First-principles data

| Crystal | Space group | Method | Result |
|---|---|---|---|
| Ba$_2$BiSnTe$_5$ | Cmc2$_1$ | r2SCAN+rVV10 | states at Fermi level with spin-orbit coupling 0.27 per eV per atom |
| SrPt$_2$Al$_2$ | P4/nmm | r²SCAN | states at Fermi level with spin-orbit coupling 0.46 per eV per atom |
| Nb4WSi3 | I4/mcm | r²SCAN | states at Fermi level with spin-orbit coupling 0.63 per eV per atom; cohesive energy with spin-orbit coupling 6.50 eV/atom |
| Pt2Si | P-62m | r²SCAN | states at Fermi level with spin-orbit coupling 0.19 per eV per atom; cohesive energy with spin-orbit coupling 5.58 eV/atom |
| Sr$_4$Pt$_3$Si | Pmm2 | r²SCAN | states at Fermi level with spin-orbit coupling 0.42 per eV per atom |
| BiNi$_2$Te$_2$ | P6$_3$/mmc | r2SCAN+rVV10 | states at Fermi level with spin-orbit coupling 0.51 per eV per atom |
| K6Hg2O | Fm-3m | r²SCAN | states at Fermi level with spin-orbit coupling 0.43 per eV per atom |
| AgTa$_2$Te$_4$ | Pm | r2SCAN+rVV10 | states at Fermi level with spin-orbit coupling 0.36 per eV per atom |
| La$_2$MgRh$_4$Bi$_3$ | P$\bar{4}$m2 | r²SCAN | states at Fermi level with spin-orbit coupling 0.53 per eV per atom |
| Ti$_2$Co$_3$Sn | P$\bar{3}$m1 | r²SCAN | states at Fermi level with spin-orbit coupling 0.26 per eV per atom |
| Hf$_6$MnPt$_2$ | Amm2 | r²SCAN | states at Fermi level with spin-orbit coupling 0.99 per eV per atom; cohesive energy with spin-orbit coupling 6.00 eV/atom |
| WCr$_2$Al | Imm2 | r²SCAN | states at Fermi level with spin-orbit coupling 0.03 per eV per atom; cohesive energy with spin-orbit coupling 4.55 eV/atom |